Simulation summary

CoAlSi (F-43m) was studied in r²SCAN, harmonic, at constant volume, where its r²SCAN-calculated harmonic lattice heat capacity C_v at 298 K equals 65.7 J/(mol K). Within r²SCAN, harmonic, at constant volume, SrTeO4 (Pbcn) is found to have a r²SCAN-calculated harmonic lattice heat capacity C_v at 298 K of 112.8 J/(mol K).